{"formula": "InGa2Al3As6", "sg": "P3m1", "xc": "LDA", "unit cell volume (Z = 1) [Å³]": 277.7}
{"formula": "Ag7In2Sn", "sg": "Cm, monoclinic", "xc": "GAM", "unit cell volume (20 atoms) [Å³]": 410.4}